crystal; space group; functional; result
In5Al3N8; Cm; HSE06 hybrid DFT; "cell volume 427.6 Å³; number of formula units Z 2"
CdHgSe2; #115; r2SCAN meta-GGA; "cell volume 117.2 Å³; number of formula units Z 1"
AgPbOBr; #129; r²SCAN+rVV10; cell volume (Z = 2) 211.4 Å³
Sc3N2S; #194; r²SCAN+rVV10; "cell volume 158.6 Å³; number of formula units Z 2; volume per atom 13.22 Å³"
La3Ni4B4C3; #139; r2SCAN meta-GGA; cell volume (Z = 2) 361.2 Å³
TiRu6Si5; #65; r2SCAN meta-GGA; cell volume (24 atoms) 303.2 Å³
Na11Mn8(PO4)P8; C2; r2SCAN meta-GGA; "cell volume 1163 Å³; number of atoms in the cell 64"
MgAg2SnS4; #111; HSE06 hybrid DFT; "cell volume 192.0 Å³; number of formula units Z 1; volume per atom 24.00 Å³"
CuSiAsS; #160; PET-OMAD-S (machine-learned potential); "cell volume (hexagonal axes, Z = 3) 224.7 Å³; volume per atom 18.73 Å³"
MnRuCo2Ge2; #164; DFT (PBE); "cell volume 76.11 Å³; number of formula units Z 1"
Sr3Lu4O9; R3; r2SCAN meta-GGA; "cell volume (hexagonal axes) 735.4 Å³; number of atoms in the cell 48"
HfGeTi2O8; #89; PET-OMat-S (machine-learned potential); "cell volume (Z = 1) 121.6 Å³; volume per atom 10.13 Å³"
Ba2CoGa; #160; HSE06 hybrid DFT; cell volume (hexagonal axes, Z = 3) 428.6 Å³
Ir3PtP2; #109; r2SCAN meta-GGA; "cell volume 693.1 Å³; number of formula units Z 8"
NbMo3; P4/mmm; DFT (PBEsol); cell volume (Z = 1) 63.20 Å³
Fe2CoNi; #44; DFT (PBE); cell volume (Z = 2) 90.52 Å³
Ge3C; #156; DFT (PBE); "cell volume (8 atoms) 154.7 Å³; volume per atom 19.34 Å³"
GeHf2O6; #21; DFT (PBE); cell volume (Z = 2) 399.3 Å³
NaBeF3; #19; r²SCAN+rVV10; "cell volume 226.2 Å³; number of atoms in the cell 20; volume per atom 11.31 Å³"
Na2HgSiSe4; #121; HISS; "cell volume 386.1 Å³; number of atoms in the cell 16"
Nb2VSe2S4; P3m1; r²SCAN+rVV10; "cell volume 185.7 Å³; number of formula units Z 1"
TaMo2B6; #191; PET-OMAD-S (machine-learned potential); "cell volume 78.76 Å³; number of atoms in the cell 9"
La2Y3ScO9; #156; HSE06 hybrid DFT; "cell volume (Z = 1) 209.9 Å³; volume per atom 14.00 Å³"
RbLiMgI4; #23; r2SCAN meta-GGA; "cell volume (Z = 2) 595.6 Å³; volume per atom 42.54 Å³"